Computed values

formula & symmetry & method & unit cell volume [Å³] & number of atoms in the cell & volume per atom [Å³] \\
\hline
FLiPbSe & P4/nmm, tetragonal & HSE06 & 153.4 & 8 & 19.17 \\